Formula	Space group	Functional	Cell volume (6 atoms) [Å³]
hexagonal BaPt3B2	No. 191	PET-MAD-S 1.6 (machine-learned potential)	91.74